{"formula": "monoclinic Bi1 K2 Te4 Y1", "sg": "#10", "xc": "evGW0@PBEsol", "computed smallest direct gap [eV]": 2.425}